{"compound": "2H beta-gallium selenide", "method": "PET-OMAD-S+D3(BJ) (machine-learned potential)", "unit-cell volume [Å³]": 183.5, "number of formula units Z": 4}
{"compound": "InGa3BSb5", "space_group": "R3m", "method": "PET-OMat-S (machine-learned potential)", "unit-cell volume (hexagonal axes, 30 atoms) [Å³]": 865.0}
{"compound": "AgZn₂InS₄", "space_group": "I-4, No. 82", "method": "r2SCAN meta-GGA", "unit-cell volume (16 atoms) [Å³]": 349.4}
{"compound": "ScFeCo", "space_group": "P4₁22, No. 91", "method": "DFT (PBE)", "unit-cell volume [Å³]": 169.1, "number of atoms in the cell": 12, "volume per atom [Å³]": 14.09}
{"compound": "HgSn₂Bi₂", "space_group": "P4/mbm, No. 127", "method": "r2SCAN+rVV10", "unit-cell volume [Å³]": 298.5, "number of formula units Z": 2}
{"compound": "Mg₂₄Pt₁₆Zn₉", "space_group": "R3m, No. 160", "method": "DFT (PBEsol)", "unit-cell volume (hexagonal axes, 147 atoms) [Å³]": 2487}
{"compound": "ThRhGa", "space_group": "P-62m, No. 189", "method": "PET-MAD-S 1.6 (machine-learned potential)", "unit-cell volume [Å³]": 182.5, "number of formula units Z": 3}
{"compound": "Ca₂ScAlO₅", "space_group": "Ima2, No. 46", "method": "r2SCAN meta-GGA", "unit-cell volume (36 atoms) [Å³]": 455.4}
{"compound": "Fe3Pt", "space_group": "P2/m", "method": "rev-vdW-DF2", "unit-cell volume [Å³]": 51.10, "number of formula units Z": 1}
{"compound": "Zn₂SSe", "space_group": "Cm, No. 8", "method": "vdW-DF-cx", "unit-cell volume [Å³]": 336.2, "number of formula units Z": 4}
{"compound": "Li₆NSb", "space_group": "P-6m2, No. 187", "method": "DFT (PBEsol)", "unit-cell volume (Z = 1) [Å³]": 114.1}
{"compound": "KAg₂SbS₄", "space_group": "I-42m, No. 121", "method": "r2SCAN+rVV10", "unit-cell volume [Å³]": 393.6, "number of atoms in the cell": 16}
{"compound": "Cu₂ZnTiS₂Se₂", "space_group": "Fmm2, No. 42", "method": "DFT (PBEsol)", "unit-cell volume (32 atoms) [Å³]": 633.1}
{"compound": "InPOTeSe2", "space_group": "P1", "method": "r2SCAN+D3(BJ)-ATM", "unit-cell volume [Å³]": 160.6, "number of atoms in the cell": 6}
{"compound": "W2MoSi6", "space_group": "C222", "method": "WC", "unit-cell volume (18 atoms) [Å³]": 242.0}
{"compound": "Zr₄MnRh₃", "space_group": "P4/mmm, No. 123", "method": "DFT (PBEsol)", "unit-cell volume (8 atoms) [Å³]": 134.1, "volume per atom [Å³]": 16.76}
{"compound": "delta′-niobium nitride", "space_group": "P6₃/mmc, No. 194", "method": "SCAN", "unit-cell volume [Å³]": 43.03, "number of formula units Z": 2}
{"compound": "CS₂ (carbon disulfide)", "space_group": "Pa-3, No. 205", "method": "r2SCAN+D3(BJ)", "unit-cell volume [Å³]": 317.6, "number of formula units Z": 4, "volume per atom [Å³]": 26.47}
{"compound": "Al2PAs", "space_group": "F-43m", "method": "GFN1-xTB (tight binding)", "unit-cell volume [Å³]": 1372, "number of formula units Z": 16, "volume per atom [Å³]": 21.44}
{"compound": "Nb₆Pt₃CuNi₂", "space_group": "C2/m, No. 12", "method": "DFT (PBEsol)", "unit-cell volume [Å³]": 359.6, "number of formula units Z": 2, "volume per atom [Å³]": 14.98}
{"compound": "Sc₂GaN₃", "space_group": "P-3m1, No. 164", "method": "DFT-LDA", "unit-cell volume (Z = 1) [Å³]": 62.25}
{"compound": "Y₂Ir₂Co", "space_group": "Immm, No. 71", "method": "WC", "unit-cell volume (10 atoms) [Å³]": 188.3}
{"compound": "Ta₇Pd₆", "space_group": "R-3m, No. 166", "method": "DFT (PBEsol)", "unit-cell volume (hexagonal axes, Z = 3) [Å³]": 632.0, "volume per atom [Å³]": 16.20}
{"compound": "Mn₂CoZnF₈", "space_group": "P2/m, No. 10", "method": "DFT (PBE)", "unit-cell volume [Å³]": 155.1, "number of formula units Z": 1}